Simulation summary

Q: What does r2SCAN give for Ga₃Sc₅ [C2/m, #12]?
A: The unit-cell volume is 668.2 Å³, the number of formula units Z is 4 and the volume per atom is 20.88 Å³.

Task: estimate the r2SCAN result for La₄PSbAs₂ [Cmmm, #65].
Answer: unit-cell volume 489.2 Å³ and number of formula units Z 2